At the DFT (r2SCAN) level, Cd2Sb2O7 (Fd-3m) shows a wavenumber of the most intense infrared band of 706 cm⁻¹, an intensity of the strongest IR band of 2852 km/mol, a total intensity of the IR-active modes of 7839 km/mol and a highest polar LO phonon frequency of 785 cm⁻¹.
At the DFT (r2SCAN) level, lithium closo-decaborate (P6_422) shows a wavenumber of the most intense infrared band of 2582 cm⁻¹, an intensity of the strongest IR band of 708 km/mol, a total intensity of the IR-active modes of 3816 km/mol and a highest polar LO phonon frequency of 2595 cm⁻¹.